Calculated properties

IrPtAl2 (Pmmm) / HSE06 / lowest optical phonon frequency at Γ (imaginary shown as negative): 81.30 1/cm
TiAg5 (Cmmm) / SevenNet-l3i5 (machine-learned potential) / lowest optical phonon frequency at Γ (imaginary shown as negative): 88.76 1/cm
ScI3 (R-3), (0001) plane strained biaxially by -3% / PET-OMat-S+D3(BJ) (machine-learned potential) / lowest optical phonon frequency at Γ (imaginary shown as negative): 46.44 1/cm
CuAu-ordered CuInS2 / BEEF-vdW / lowest optical phonon frequency at Γ (imaginary shown as negative): 63.82 1/cm